Calculated properties

[r²SCAN] ZrNbC2 (R-3m, rhombohedral): a-axis plasma energy = 5.6 eV, plasma energy along the c axis = 6.0 eV
[r²SCAN] MgPdPt4Sb (P4/mmm): ħω_p = 4.8 eV, ⟨v_F²⟩^(1/2) = 0.69 ×10⁶ m/s, total DOS at the Fermi level (both spins) = 0.32 per eV per atom, total e–ph coupling constant = 0.20, transport electron-phonon coupling constant = 0.21, phonon energy at 50% of the integrated transport EPC strength λ_tr = 11 meV
[PBEsol + spin-orbit coupling] Hf2PdSb3 (P-4m2): ħω_p = 3.7 eV, ⟨v_F²⟩^(1/2) = 0.49 ×10⁶ m/s, total DOS at the Fermi level (both spins) = 0.47 per eV per atom, total e–ph coupling constant = 0.53, transport electron-phonon coupling constant = 0.52, phonon energy at 50% of the integrated transport EPC strength λ_tr = 11 meV
[r²SCAN] Ti4C3O (Cmmm, orthorhombic): ħω_p = 4.9 eV, ⟨v_F²⟩^(1/2) = 0.56 ×10⁶ m/s, total DOS at the Fermi level (both spins) = 0.30 per eV per atom, total e–ph coupling constant = 0.37, transport electron-phonon coupling constant = 0.45, phonon energy at 50% of the integrated transport EPC strength λ_tr = 42 meV
[r²SCAN] Y3ZrRh4 (P4/mmm, tetragonal): ħω_p = 4.1 eV, ⟨v_F²⟩^(1/2) = 0.51 ×10⁶ m/s, logarithmic average phonon frequency ω_log = 11 meV, Allen–Dynes root-mean-square phonon frequency ω_2 = 14 meV, electron-phonon coupling constant λ times mean square phonon energy = 43 meV², phonon energy ħω where cumulative λ(ω) reaches λ/2 = 11 meV
[r²SCAN] LaRh3 (R-3m, rhombohedral): a-axis plasma energy = 3.9 eV, plasma energy along the c axis = 3.3 eV
[r²SCAN] D024 TiPd3: ħω_p = 2.3 eV, ⟨v_F²⟩^(1/2) = 0.29 ×10⁶ m/s, logarithmic average phonon frequency ω_log = 18 meV, Allen–Dynes root-mean-square phonon frequency ω_2 = 20 meV, electron-phonon coupling constant λ times mean square phonon energy = 91 meV², phonon energy ħω where cumulative λ(ω) reaches λ/2 = 19 meV
[r²SCAN] TbIr3B2 (P6/mmm, hexagonal): ħω_p = 4.4 eV, ⟨v_F²⟩^(1/2) = 0.58 ×10⁶ m/s, total DOS at the Fermi level (both spins) = 0.30 per eV per atom, total e–ph coupling constant = 0.95, transport electron-phonon coupling constant = 1.04, phonon energy at 50% of the integrated transport EPC strength λ_tr = 7.4 meV